DFT results

Task: estimate the RPBE result for MgNi8Zn10Ga2Ge3 [Cm] (remark: +1.44 eV on another face).
Answer: ΔE_O* − ΔE_CO* from RPBE 0.70 eV